Computed values

| Formula | Space group | measured | Theory | Result |
|---|---|---|---|---|
| CaNi4P2 | R-3m, no. 166 | - | r²SCAN | energy above hull 72 meV/atom; cohesive energy 4.59 eV/atom; states at Fermi level 0.57 per eV per atom; unenhanced Sommerfeld coefficient 9.31 mJ/(mol K²); density 5.88 g/cm³ |
| CoZnGe | P4_2/mmc, no. 131 | - | r²SCAN | energy above hull 73 meV/atom; cohesive energy 3.37 eV/atom; states at Fermi level 0.53 per eV per atom; unenhanced Sommerfeld coefficient 3.72 mJ/(mol K²); density 7.60 g/cm³ |
| Rb2CeCu3Te5 | C2/m, no. 12 | - | r2SCAN+rVV10 | energy above hull 31 meV/atom; cohesive energy 3.63 eV/atom; states at Fermi level 0.33 per eV per atom; unenhanced Sommerfeld coefficient 8.6 mJ/(mol K²); density 5.76 g/cm³; formation energy with spin-orbit coupling -0.814 eV/atom |
| CeCoSi2 | Cmcm, no. 63 | - | r²SCAN | energy above hull 0.0 meV/atom; cohesive energy 5.24 eV/atom; states at Fermi level 0.80 per eV per atom; unenhanced Sommerfeld coefficient 7.56 mJ/(mol K²); density 6.38 g/cm³ |
| Ti12RhGa3 | P4/mmm, no. 123 | - | r²SCAN | energy above hull 65 meV/atom; cohesive energy 4.70 eV/atom; states at Fermi level 0.94 per eV per atom; unenhanced Sommerfeld coefficient 35.5 mJ/(mol K²); density 5.71 g/cm³ |
| Ca2Pd3P | R-3m, no. 166 | - | r²SCAN | energy above hull 114 meV/atom; cohesive energy 4.12 eV/atom; states at Fermi level 0.44 per eV per atom; unenhanced Sommerfeld coefficient 6.24 mJ/(mol K²); density 6.64 g/cm³ |
| Sn5SbTe4 | I4/mmm, no. 139 | - | r2SCAN+rVV10 | energy above hull 17 meV/atom; cohesive energy 3.23 eV/atom; states at Fermi level 0.24 per eV per atom; unenhanced Sommerfeld coefficient 5.8 mJ/(mol K²); density 6.59 g/cm³; formation energy with spin-orbit coupling -0.202 eV/atom |
| Sr2ScPt4Si3 | P-4m2, no. 115 | - | r²SCAN | energy above hull 117 meV/atom; cohesive energy 5.47 eV/atom; states at Fermi level 0.40 per eV per atom; unenhanced Sommerfeld coefficient 9.4 mJ/(mol K²); density 9.35 g/cm³; formation energy with spin-orbit coupling -1.014 eV/atom |
| FeNi | P-6m2 | FeNi (tetrataenite, P4/mmm): density 8.275 g/cm³ (calculated from cell) | r²SCAN | energy above hull 122 meV/atom; cohesive energy 4.64 eV/atom; states at Fermi level 0.65 per eV per atom; unenhanced Sommerfeld coefficient 3.04 mJ/(mol K²); density 8.55 g/cm³ |
| FePd3 | R-3m, no. 166 | FePd3 (Pm-3m): Sommerfeld coefficient 32.68 mJ/(mol K²) (atomically ordered alloy) | r²SCAN | energy above hull 64 meV/atom; cohesive energy 4.34 eV/atom; states at Fermi level 0.70 per eV per atom; unenhanced Sommerfeld coefficient 6.64 mJ/(mol K²); density 10.82 g/cm³ |
| Ac4Cu3MnO12 | Im-3m, no. 229 | - | r2SCAN+U | energy above hull 5 meV/atom; states at Fermi level 0.08 per eV per atom; unenhanced Sommerfeld coefficient 4.0 mJ/(mol K²); density 9.25 g/cm³; formation energy with spin-orbit coupling -2.537 eV/atom |
| ZrTiGa2 | Pmmm, no. 47 | - | r²SCAN | energy above hull 92 meV/atom; cohesive energy 4.55 eV/atom; states at Fermi level 0.58 per eV per atom; unenhanced Sommerfeld coefficient 5.48 mJ/(mol K²); density 6.75 g/cm³ |
| CeMn2GeN | Cmcm, no. 63 | - | r²SCAN | energy above hull 0.0 meV/atom; cohesive energy 4.68 eV/atom; states at Fermi level 0.16 per eV per atom; unenhanced Sommerfeld coefficient 1.85 mJ/(mol K²); density 6.91 g/cm³ |
| Sr3Au2Sn | P4/mmm, no. 123 | - | r²SCAN | energy above hull 68 meV/atom; cohesive energy 3.33 eV/atom; states at Fermi level 0.53 per eV per atom; unenhanced Sommerfeld coefficient 7.50 mJ/(mol K²); density 7.32 g/cm³; formation energy with spin-orbit coupling -0.736 eV/atom |
| Ba2Au4Ge5 | Fmmm, no. 69 | - | r²SCAN | energy above hull 135 meV/atom; cohesive energy 3.73 eV/atom; states at Fermi level 0.50 per eV per atom; unenhanced Sommerfeld coefficient 13.0 mJ/(mol K²); density 9.27 g/cm³; formation energy with spin-orbit coupling -0.365 eV/atom |
| V2Cr2Mn | Cmcm, no. 63 | - | r²SCAN | energy above hull 24 meV/atom; cohesive energy 3.98 eV/atom; states at Fermi level 0.50 per eV per atom; unenhanced Sommerfeld coefficient 5.90 mJ/(mol K²); density 6.70 g/cm³ |
| Y2FeRu3 | R-3m | - | r²SCAN | energy above hull 0.0 meV/atom; cohesive energy 5.56 eV/atom; states at Fermi level 0.74 per eV per atom; unenhanced Sommerfeld coefficient 10.56 mJ/(mol K²); density 8.53 g/cm³ |
| MgHfTi | Cmcm | - | r²SCAN | energy above hull 85 meV/atom; cohesive energy 4.18 eV/atom; states at Fermi level 0.66 per eV per atom; unenhanced Sommerfeld coefficient 4.65 mJ/(mol K²); density 6.74 g/cm³; formation energy with spin-orbit coupling 0.073 eV/atom |
| Pd5CuGa6 | Cmmm, no. 65 | - | r²SCAN | energy above hull 96 meV/atom; cohesive energy 3.92 eV/atom; states at Fermi level 0.26 per eV per atom; unenhanced Sommerfeld coefficient 7.4 mJ/(mol K²); density 9.76 g/cm³ |
| Mn2WSe4 | P1 | - | r²SCAN | energy above hull 258 meV/atom; cohesive energy 4.05 eV/atom; states at Fermi level 0.25 per eV per atom; unenhanced Sommerfeld coefficient 4.13 mJ/(mol K²); density 6.59 g/cm³; formation energy with spin-orbit coupling -0.534 eV/atom |
| BaZn4Ga2 | Cmmm, no. 65 | - | r²SCAN | energy above hull 92 meV/atom; cohesive energy 2.19 eV/atom; states at Fermi level 0.30 per eV per atom; unenhanced Sommerfeld coefficient 5.04 mJ/(mol K²); density 6.50 g/cm³ |
| Au2PdAl | Cmcm, no. 63 | - | r²SCAN | energy above hull 67 meV/atom; cohesive energy 4.03 eV/atom; states at Fermi level 0.30 per eV per atom; unenhanced Sommerfeld coefficient 2.84 mJ/(mol K²); density 13.52 g/cm³; formation energy with spin-orbit coupling -0.407 eV/atom |
| V3W2Mo3 | Immm, no. 71 | - | r²SCAN | energy above hull 18 meV/atom; cohesive energy 5.96 eV/atom; states at Fermi level 0.47 per eV per atom; unenhanced Sommerfeld coefficient 8.80 mJ/(mol K²); density 11.37 g/cm³; formation energy with spin-orbit coupling -0.097 eV/atom |
| Zr2FeAl3 | P6_3/mmc, no. 194 | - | r²SCAN | energy above hull 0.0 meV/atom; cohesive energy 4.98 eV/atom; states at Fermi level 0.59 per eV per atom; unenhanced Sommerfeld coefficient 8.34 mJ/(mol K²); density 5.20 g/cm³ |